Crystal, Method, Remark, Result
monolayer WSSe (S side down) on Ru(0001), r2SCAN+rVV10, -, rigid work of separation 1.393 J m-2; interfacial separation d_int 2.297 Å; contact work function 5.158 eV; vacuum level change (sheet-covered minus bare surface) -1.158 eV
scandium(10-10) contact to single-layer antimonene, r2SCAN+rVV10, the sheet didn't stay whole, rigid work of separation 5.776 J m-2; interfacial separation d_int 0.689 Å; contact work function 3.661 eV; vacuum level change (sheet-covered minus bare surface) 0.982 eV
indium(101) contact to single-layer lead iodide, r2SCAN+rVV10, -, rigid work of separation 0.247 J m-2; interfacial separation d_int 3.57 Å; contact work function 3.95 eV; vacuum level change (sheet-covered minus bare surface) -0.0598 eV
lead(100) contact to single-layer palladium diselenide, r2SCAN+rVV10, -, rigid work of separation 0.477 J m-2; interfacial separation d_int 2.801 Å; contact work function 3.991 eV; vacuum level change (sheet-covered minus bare surface) 0.557 eV
monolayer TiS3 on Bi(0001), r2SCAN+rVV10, -, rigid work of separation 0.334 J m-2; interfacial separation d_int 3.19 Å; contact work function 4.31 eV; vacuum level change (sheet-covered minus bare surface) 0.692 eV
aluminum(100) contact to single-layer α-In2Se3 (tetrahedral indium down), r2SCAN+rVV10, -, rigid work of separation 0.287 J m-2; interfacial separation d_int 3.413 Å; contact work function 4.362 eV; vacuum level change (sheet-covered minus bare surface) 1.307 eV
monolayer Sb2Te3 on Pt(110), r2SCAN+rVV10, the sheet didn't stay whole, rigid work of separation 3.12 J m-2; interfacial separation d_int 1.84 Å; contact work function 5.32 eV; vacuum level change (sheet-covered minus bare surface) -0.794 eV
monolayer MoS2 on Nb(100), r2SCAN+rVV10, the sheet didn't stay whole, rigid work of separation 3.126 J m-2; interfacial separation d_int 2.048 Å; contact work function 3.652 eV; vacuum level change (sheet-covered minus bare surface) 1.293 eV
arsenic(0001) contact to single-layer molybdenum ditelluride, r2SCAN+rVV10, -, rigid work of separation 0.274 J m-2; interfacial separation d_int 3.61 Å; contact work function 4.28 eV; vacuum level change (sheet-covered minus bare surface) -0.111 eV
gallium(010) contact to single-layer tin monosulfide, r2SCAN+rVV10, the sheet didn't stay whole, rigid work of separation 0.966 J m-2; interfacial separation d_int 2.64 Å; contact work function 4.86 eV; vacuum level change (sheet-covered minus bare surface) -0.792 eV
bismuth(01-12) contact to single-layer α-In2Se3 (octahedral indium down), r2SCAN+rVV10, -, rigid work of separation 0.373 J m-2; interfacial separation d_int 3.325 Å; contact work function 4.155 eV; vacuum level change (sheet-covered minus bare surface) -0.352 eV
CuZn(110) contact to single-layer gallium(II) sulfide, r2SCAN+rVV10, -, rigid work of separation 0.302 J m-2; interfacial separation d_int 3.305 Å; contact work function 4.848 eV; vacuum level change (sheet-covered minus bare surface) -0.431 eV
dicalcium nitride contact to single-layer MoSi2N4, r2SCAN+rVV10, -, rigid work of separation 0.842 J m-2; interfacial separation d_int 2.53 Å; contact work function 3.66 eV; vacuum level change (sheet-covered minus bare surface) -0.422 eV
Ti3C2Cl2 contact to single-layer MoSSe (S side down), r2SCAN+rVV10, -, rigid work of separation 0.289 J m-2; interfacial separation d_int 3.25 Å; contact work function 4.53 eV; vacuum level change (sheet-covered minus bare surface) -0.520 eV
titanium nitride (110) contact to single-layer bismuth oxybromide, r2SCAN+rVV10, the sheet didn't stay whole, rigid work of separation 1.09 J m-2; interfacial separation d_int 2.53 Å; contact work function 3.08 eV; vacuum level change (sheet-covered minus bare surface) 1.08 eV
copper(110) contact to single-layer platinum ditelluride, r2SCAN+rVV10, -, rigid work of separation 1.34 J m-2; interfacial separation d_int 2.40 Å; contact work function 4.48 eV